Computed values

HSE06+D3 predicts that carbon diselenide (P4<sub>2</sub>/mnm, No. 136) has a cell volume of 213.7 Å³ and a number of formula units Z of 2.
PBEsol predicts that ordered Cd<sub>0.2</sub>Zn<sub>0.8</sub>S<sub>0.8</sub>Se<sub>0.2</sub> (I-4m2, No. 119) has a cell volume (20 atoms) of 416.8 Å³ and a volume per atom of 20.84 Å³.
PBE gives CsPbI3 (P4/mbm) a cell volume (10 atoms) of 507.5 Å³.
r2SCAN-L gives Mo<sub>8</sub>Si<sub>3</sub>Ge (P422, No. 89) a cell volume of 177.1 Å³ and a number of formula units Z of 1.
MEAM (force field) predicts that Pd3Cu5 (Cmmm) has a cell volume (Z = 2) of 197.9 Å³.
r2SCAN gives PbSi<sub>2</sub>Ge<sub>3</sub> (Pmn2<sub>1</sub>, No. 31) a cell volume (12 atoms) of 291.2 Å³.
r2SCAN gives V<sub>2</sub>YCs<sub>5</sub>O<sub>8</sub>Te (P6<sub>3</sub>/mmc, No. 194) a cell volume of 995.5 Å³, a number of atoms in the cell of 34 and a volume per atom of 29.28 Å³.
r2SCAN gives Ca2Pt4Ga3 (Cmce) a cell volume of 642.2 Å³ and a number of atoms in the cell of 36.
r2SCAN+SOC gives BaSr3Zn4In4 (Pm) a cell volume of 328.0 Å³ and a number of atoms in the cell of 12.
PET-OMat-S (machine-learned potential) gives Al<sub>4</sub>CuNiW<sub>2</sub> (Pmmm, No. 47) a cell volume (Z = 1) of 112.6 Å³.
PBEsol gives GaAl<sub>3</sub>Ba<sub>2</sub>Te<sub>8</sub> (P-42m, No. 111) a cell volume of 474.0 Å³ and a number of formula units Z of 1.
PBE predicts that EuBaCs<sub>2</sub>I<sub>6</sub> (P31c, No. 159) has a cell volume of 1177 Å³, a number of formula units Z of 2 and a volume per atom of 58.86 Å³.
r2SCAN gives Fe6CoNi (P4/mmm) a cell volume (8 atoms) of 92.01 Å³ and a volume per atom of 11.50 Å³.
SevenNet-0 (machine-learned potential) predicts that TaOTe (Cmmm) (remark: doubtful: it relaxed to a cell whose proportions differ from the given one's by over 8%) has a cell volume (Z = 4) of 218.5 Å³ and a volume per atom of 18.21 Å³.
PBE predicts that Pb5S3Se2 (Immm) has a cell volume of 563.2 Å³, a number of atoms in the cell of 20 and a volume per atom of 28.16 Å³.
MS0 gives molybdenum mononitride (Pnma, No. 62) a cell volume of 80.31 Å³, a number of atoms in the cell of 8 and a volume per atom of 10.04 Å³.
PET-OMat-S (machine-learned potential) gives SnVS<sub>4</sub> (Cmmm, No. 65) a cell volume of 252.2 Å³ and a number of atoms in the cell of 12.
LAK predicts that GaOsNbBe (F-43m, No. 216) has a cell volume of 230.6 Å³, a number of atoms in the cell of 16 and a volume per atom of 14.41 Å³.
SCAN predicts that TaW<sub>5</sub> (P4/mmm, No. 123) has a cell volume of 94.59 Å³ and a number of atoms in the cell of 6.
r2SCAN predicts that Sr2Ru3O9(OH) (Cm) has a cell volume (Z = 2) of 395.2 Å³.
r2SCAN predicts that RaSiO<sub>3</sub> (P2<sub>1</sub>2<sub>1</sub>2<sub>1</sub>, No. 19) has a cell volume of 341.4 Å³, a number of formula units Z of 4 and a volume per atom of 17.07 Å³.
PBE gives Al2AsP (R-3m) a cell volume (hexagonal axes) of 210.2 Å³ and a number of formula units Z of 3.
r2SCAN gives MgTl3 (Imm2) a cell volume (8 atoms) of 218.9 Å³.
LDA predicts that AuCs<sub>4</sub>Cl<sub>3</sub> (Pm-3m, No. 221) has a cell volume (Z = 1) of 309.4 Å³.
SG4 gives Rh<sub>2</sub>YGeAs (I4mm, No. 107) a cell volume of 169.8 Å³, a number of atoms in the cell of 10 and a volume per atom of 16.98 Å³.
r2SCAN+rVV10 gives rock-salt SnTe (Fm-3m) a cell volume of 253.6 Å³ and a number of atoms in the cell of 8.
r2SCAN predicts that MoBa<sub>2</sub>O<sub>5</sub> (I4mm, No. 107) has a cell volume (Z = 2) of 293.6 Å³.
r2SCAN predicts that Al<sub>5</sub>In<sub>2</sub>As<sub>6</sub>Sb (R3m, No. 160) has a cell volume (hexagonal axes, 42 atoms) of 1060 Å³.
AM05 predicts that AlB<sub>3</sub>N<sub>3</sub>P (R3m, No. 160) has a cell volume (hexagonal axes) of 202.7 Å³ and a number of atoms in the cell of 24.
PBE predicts that ZrGe<sub>2</sub>SiO<sub>8</sub> (Pmmm, No. 47) has a cell volume (12 atoms) of 123.7 Å³ and a volume per atom of 10.31 Å³.
r2SCAN gives K<sub>2</sub>Ca<sub>2</sub>CuO<sub>8</sub>C<sub>2</sub> (Fmmm, No. 69) a cell volume of 792.0 Å³ and a number of atoms in the cell of 60.
PBEsol predicts that Ga<sub>2</sub>Co<sub>4</sub>FeMn (R3m, No. 160) has a cell volume (hexagonal axes, Z = 6) of 538.2 Å³.